Calculated properties

Hf2Mo3N5 (I4/mmm) by LDA → unit cell volume 207.9 Å³, number of atoms in the cell 20, volume per atom 10.39 Å³
InTaOI4 (C2) by r2SCAN+rVV10 → unit cell volume (Z = 2) 440.7 Å³
Pr3GdAl4O12 (R32) by r2SCAN → unit cell volume (hexagonal axes) 638.4 Å³, number of atoms in the cell 60
La2YAlO6 (Fm-3m) by MACE-MPA-0 (machine-learned potential) → unit cell volume (Z = 4) 528.1 Å³
Hf2TiGeO8 (P2) by r2SCAN → unit cell volume (12 atoms) 148.4 Å³
gallium (Ga) (Cmce) by PET-MAD-S 1.6 (machine-learned potential) → unit cell volume (8 atoms) 153.4 Å³, volume per atom 19.18 Å³
ZnSnBi2 (Pmmn) by MACE-MPA-0 (machine-learned potential) → unit cell volume 225.8 Å³, number of atoms in the cell 8
CuSn2GaO4 (C2/m) by r2SCAN → unit cell volume 224.6 Å³, number of atoms in the cell 16
YRhTe (F-43m) by rSCAN → unit cell volume (Z = 4) 274.8 Å³
LaScOTe2 (P4/nmm) by PBEsol → unit cell volume 251.2 Å³, number of formula units Z 2
LaNiO3 (R-3c) by AM05 → unit cell volume (hexagonal axes, 30 atoms) 328.7 Å³, volume per atom 10.96 Å³
BaSrPb2O6 (Fm-3m) by PBEsol → unit cell volume 620.1 Å³, number of formula units Z 4
W3MoS2Se6 (P3m1) by GFN1-xTB (tight binding) (remark: doubtful: it relaxed to a cell whose proportions differ from the given one's by over 8%) → unit cell volume 221.8 Å³, number of atoms in the cell 12
CuTlTe2 (I-42d) by LDA → unit cell volume 486.3 Å³, number of atoms in the cell 16
KY2NiC5 (Pmn21) by r2SCAN → unit cell volume (Z = 2) 291.1 Å³, volume per atom 16.17 Å³
α-stannous oxide (P4/nmm) by rev-vdW-DF2 → unit cell volume (4 atoms) 71.66 Å³, volume per atom 17.91 Å³
Sc2HfNbGe2 (P-4m2) by HSE06 → unit cell volume 118.7 Å³, number of atoms in the cell 6
InAl3B2N6 (P3m1) by PBE → unit cell volume (12 atoms) 118.9 Å³
AgZnIn4 (P4/nbm) by r2SCAN → unit cell volume 265.7 Å³, number of atoms in the cell 12
SrPbSSe (P4/mmm) by LDA → unit cell volume 107.2 Å³, number of formula units Z 1
Ca2TiVO6 (P21/c) by r2SCAN+U → unit cell volume 219.8 Å³, number of atoms in the cell 20
V2MoMn (Fm-3m) by PBEsol → unit cell volume 203.7 Å³, number of atoms in the cell 16, volume per atom 12.73 Å³
Pb2TeS (P4/mmm) by WC → unit cell volume 119.2 Å³, number of formula units Z 1, volume per atom 29.81 Å³
Na4SbVAs4 (I222) by PBE → unit cell volume (20 atoms) 553.6 Å³